Computed values

Mg2IrAu in P4/mmm / r²SCAN / absorption of a small sphere in water (400 to 700 nm): 18 μm²/μm³ / absorption of a small sphere in water (700 to 1350 nm): 3.1 μm²/μm³
triclinic C<sub>8</sub>H<sub>20</sub>Cu<sub>2</sub>I<sub>2</sub>N<sub>4</sub>S<sub>4</sub> in P-1, at 2 GPa / HSE06+D3(BJ) (remark: doubtful) / electron effective mass: 3.77 electron masses
orthorhombic Al2 Ba1 Se2 Te2 in Cccm, electrons as charge carriers / HSE06 + spin-orbit coupling / highest power factor over relaxation time (300 K): 4.7 ×10¹⁰ W/(m K² s) / highest power factor over relaxation time (600 K): 14 ×10¹⁰ W/(m K² s) / highest power factor over relaxation time (900 K): 24 ×10¹⁰ W/(m K² s)
monoclinic nickel indium zirconium sulfide (NiInZrS<sub>3</sub>) in P2<sub>1</sub>/m / r²SCAN / formation energy: -1.08 eV per atom
InGaZnO4 in P2/m, Al on Ga's site next to a vacancy of Zn, an ordered alloy / HSE (remark: the host may rearrange around Al_Ga–v_Zn(+1); a lower state of Al_Ga–v_Zn(+1) may be missing; the host may rearrange around Al_Ga–v_Zn(0); Al_Ga–v_Zn can rearrange into a lower defect) / metastable transition level above valence band (+1/0): 1.27 eV / metastable transition level below conduction band (+1/0): 1.71 eV
Pt4TeSe3 in Cm, spin-orbit: if heavy / the Boltzmann equation for a metal (on r²SCAN's electron-phonon coupling, with PBEsol's spin-orbit correction) / phonon-limited resistivity at 300 K in r2SCAN, with any correction for spin-orbit coupling: 27.58 μΩ cm / phonon-limited resistivity at 300 K along the best direction: 18.57 μΩ cm / ratio of the highest to the lowest resistivity by direction: 3.00 / mean free path of electrons at 300 K in r2SCAN, with any correction for spin-orbit coupling: 5.5 nm / Drude lifetime of the electrons at 300 K in r2SCAN, with any correction for spin-orbit coupling: 9.0 fs / resistivity at 300 K of a square wire 8 nm wide in r2SCAN, with any correction for spin-orbit coupling: 28.7 μΩ cm
monoclinic bismuth sulfide (Bi<sub>3</sub>S<sub>4</sub>) in C2/m, (40-1)-oriented surface, half a layer of Bi termination above S / r²SCAN+rVV10 / surface energy: 0.16 J/m²
orthorhombic yttrium oxynitrate (YO(NO<sub>3</sub>)) in Pcca / r²SCAN+rVV10 / shear modulus: 42.3 GPa / Young's modulus: 104 GPa / Poisson ratio: 0.23 / density: 4.06 g/cm³ / hydrostatic bulk modulus: 57.9 GPa / universal anisotropy index: 1.1